Calculated properties

Within DFT (PBEsol), SrMgHfPt2 (space group I-4m2, tetragonal) is found to have a near-Fermi-level density of states (DOS, window half-width ≈ 0.2 eV) of 0.633 states/eV per atom, a G_VRH of 28.17 GPa, an E_Hill of 76.78 GPa, an elastic constant C11 of 117.4 GPa, an elastic constant C12 of 74.56 GPa and an elastic constant C13 of 78.50 GPa.